Computed values

rhombohedral GdILi2O6 [R-3] by r2SCAN meta-GGA → single-crystal elastic constant C11 199 GPa, single-crystal elastic constant C12 53.0 GPa, single-crystal elastic constant C13 79.5 GPa, single-crystal elastic constant C33 189 GPa, single-crystal elastic constant C44 72.2 GPa, single-crystal elastic constant C14 -21.8 GPa